Computed values

With PBEsol+SOC, we obtain for cubic Co2NiAl intermetallic (Fm-3m, #225) a magnetization M of 0.59 μB per atom. Calculations on tetragonal Li2Zn2Ga2AsP3 (P-4m2, #115) with HSE yield a magnetization M of 0.00 μB per atom. With r²SCAN, we obtain for rhombohedral strontium rhodium oxide Sr3Rh2O9 (R-3c, #167) a magnetization M of 0.00 μB per atom. Calculations on CsAg2VO4 (I-42m) with r2SCAN+rVV10 yield a magnetization M of 0.00 μB per atom. With r2SCAN+rVV10, we obtain for trigonal nickel cobalt telluride NiCoTe3 (P312, #149) (remark: the magnetic order is undecided) a magnetization M of 0.03 μB per atom. With r²SCAN, we obtain for orthorhombic BaSr2Ga intermetallic (Cmcm, #63) a magnetization M of 0.24 μB per atom. Calculations on trigonal chromium palladium sulfide Cr2PdS6 (P-31m, #162) (at 2 GPa) with HSE yield a magnetization M of 0.52 μB per atom. Calculations on rhombohedral magnesium aluminum antimonide Mg3Al2Sb2 (R-3m, #166) with r2SCAN+rVV10 yield a magnetization M of 0.00 μB per atom. With r²SCAN, we obtain for monoclinic thallium rhenium fluoride TlReF6 (C2/m, #12) a magnetization M of 0.25 μB per atom. Calculations on NaEuFeH6 (F-43m) with r²SCAN yield a magnetization M of 0.00 μB per atom. With r²SCAN, we obtain for rhombohedral Sc3Co7Ni2 intermetallic (R-3m, #166) a magnetization M of 0.82 μB per atom. With WC, we obtain for SnVMoS6 (P3m1) (at 4 GPa) a magnetization M of 0.11 μB per atom. With r2SCAN0, we obtain for A15 Nb3Al (Pm-3n) a magnetization M of 0.53 μB per atom. Calculations on tetragonal Ca3FeAlZr2SiO12 (I-42d, #122) with r2SCAN+U yield a magnetization M of 0.00 μB per atom. Calculations on cubic francium iron hydride Fr3FeH6 (Fm-3m, #225) with r²SCAN yield a magnetization M of 0.10 μB per atom. With r²SCAN, we obtain for hexagonal Y8NiAl3 intermetallic (P63mc, #186) a magnetization M of 0.00 μB per atom. Calculations on orthorhombic strontium cobalt rhodium oxide Sr2CoRhO5 (Cmc21, #36) with r2SCAN+U yield a magnetization M of 0.00 μB per atom. With r²SCAN, we obtain for orthorhombic aluminum vanadium oxide Al2VO4 (Imma, #74) a magnetization M of 0.00 μB per atom. Calculations on orthorhombic BaAu2GeSe4 (I222, #23) with r2SCAN+rVV10 yield a magnetization M of 0.00 μB per atom. Calculations on Bi2FeSbO8 (Cmmm) with r²SCAN yield a magnetization M of 0.00 μB per atom. With r²SCAN, we obtain for Mn6CN (R-3) a magnetization M of 0.00 μB per atom. Calculations on monoclinic Y2Sc3Sn2 intermetallic (C2/m, #12) with r²SCAN yield a magnetization M of 0.00 μB per atom. Calculations on orthorhombic Ra2LaCu2CoO7 (Pmmm, #47) with r2SCAN+U yield a magnetization M of 0.00 μB per atom. With r²SCAN, we obtain for tetragonal Fe2CoPt intermetallic (P4/mmm, #123) a magnetization M of 0.00 μB per atom. Calculations on trigonal cesium lithium silver fluoride Cs2LiAgF6 (P-3m1, #164) with r²SCAN yield a magnetization M of 0.20 μB per atom. With r²SCAN, we obtain for trigonal barium yttrium zirconium telluride BaY2ZrTe6 (P-31m, #162) a magnetization M of 0.00 μB per atom. Calculations on YbCrO3 (Pnma) with r2SCAN+U yield a magnetization M of 0.00 μB per atom. Calculations on monoclinic lanthanum zirconium nitride LaZr3N5 (Cm, #8) with r²SCAN yield a magnetization M of 0.00 μB per atom. Calculations on InMnGaCl6 (P312) (spins alternating (10-11) planes) with r2SCANh yield a magnetization M of 0.00 μB per atom. With GGA-PBEsol, we obtain for tetragonal EuNiPb3 intermetallic (I4mm, #107) a magnetization M of 1.39 μB per atom. Calculations on tetragonal hafnium manganese phosphide HfMn3P2 (I4mm, #107) with r²SCAN yield a magnetization M of 1.30 μB per atom. With HSE, we obtain for monoclinic SrNb2O6 a magnetization M of 0.00 μB per atom.